DFT results

* GeIn2MgN4 in I-42m: hybrid DFT (HSE06) single-crystal elastic constant C13 129.3 GPa, single-crystal elastic constant C33 191.8 GPa, single-crystal elastic constant C44 111.6 GPa, Hill-averaged Poisson ratio 0.294, longitudinal wave speed cL in a polycrystal 6.524 km s⁻¹, transverse elastic wave velocity in the polycrystal 3.525 km s⁻¹
* Si (110) (Fd-3m) on a Ga2AsP (100) (P-4m2) [zincblende (110)] substrate, coincidence cell 3: r2SCAN+rVV10 with HSE06 band edges (remark: this method missed its lab check) VBO (film − the substrate) 0.00 eV, CBO (film − the substrate) -0.65 eV
* Cu2LaMg5 in Immm: DFT (r2SCAN) shear modulus 23.3 GPa, modulus of elasticity 60.7 GPa, Poisson ratio (ν) 0.30, calculated density 3.70 g/cc, bulk modulus 51.0 GPa, universal anisotropy 1.6
* Ca4As2O (001) (I4/mmm) covered by LaMg2 (100) (Fd-3m): r2SCAN+rVV10 minimum interfacial distance 2.56 angstrom, dipole potential step across the interface 0.59 eV